When RuFeBiMnO6 (space group R3) is calculated with GGA-PBEsol (remark: not the ground state), the magnetic moment is 7.95 μB per formula unit.